Simulation summary

Formula  Functional  Interfacial work of separation [J/m2]  Metal–substrate work of adhesion W_a (not exceeding 2σ_metal) [J/m2]  Equilibrium contact angle [°]  Interfacial separation [Å]
Pb(111) deposited on S-ended Ti2SC(0001)  r²SCAN+rVV10  1.08  0.931  0  2.63